{"compound": "RbOH", "space_group": "Cmc21", "method": "r2SCAN", "bulk modulus B [GPa]": 26}
{"compound": "ordered Cs2KSb0.5As0.5", "space_group": "P-6m2", "method": "r2SCAN+rVV10", "EFG Vzz (Sb) [×10²¹ V/m²]": 2.59, "(Vxx − Vyy)/Vzz at the Sb site": 0.00, "magnitude of CQ(Sb) [MHz]": 34.1, "highest Sb NQR frequency [MHz]": 10.2, "EFG Vzz (As) [×10²¹ V/m²]": -1.09, "(Vxx − Vyy)/Vzz at the As site": 0.00}
{"compound": "Zr2Rh", "space_group": "Cmcm", "method": "r2SCAN", "Zr 4d orbital occupancy per atom": 3.0, "mean energy of the filled zirconium 4d states measured from the Fermi level [eV]": -2.07, "Rh 4d orbital occupancy per atom": 8.3, "mean energy of the filled rhodium 4d states measured from the Fermi level [eV]": -3.12}
{"compound": "CaLaCu4", "space_group": "Immm", "method": "r2SCAN", "theoretical density [g/cc]": 5.98, "energy relative to the most stable decomposition products [meV atom⁻¹]": 16, "cohesive energy [eV/atom]": 3.74, "DOS at EF [per eV per atom]": 0.60}
{"compound": "NaLi5F6", "space_group": "C2/m", "method": "HSE06", "calculated direct gap Eg^dir [eV]": 10.75, "calculated fundamental gap including spin–orbit effects [eV]": 10.73}
{"compound": "CoPd3", "space_group": "P4/mmm", "system": "-2% (001) biaxial strain", "method": "MEAM (force field)", "lowest optical-branch frequency at the BZ center (negative for an imaginary mode) [1/cm]": 98.47}
{"compound": "ordered Hg0.5Zn0.5Cl", "space_group": "I4/mcm", "method": "r2SCAN+rVV10", "energy above hull (E_hull) [meV atom⁻¹]": 160, "cohesive energy [eV/atom]": 2.17, "theoretical density [g/cc]": 4.54, "formation energy with SOC [eV/atom]": -0.892}
{"compound": "Ag2MgGeTe4", "space_group": "I-42m", "system": "at T = 300 K", "method": "r2SCAN+rVV10", "lattice thermal conductivity (kL) [W m-1 K-1]": 0.87, "phonon thermal conductivity of the isotopically pure crystal [W m-1 K-1]": 0.88, "phonon thermal conductivity for a grain size of 100 nm [W m-1 K-1]": 0.69, "lattice heat diffusivity [mm²/s]": 0.69, "isochoric volumetric heat capacity [MJ/(m³ K)]": 1.27, "anharmonic phonon line width in % of frequency (heat-capacity-weighted average)": 4.9}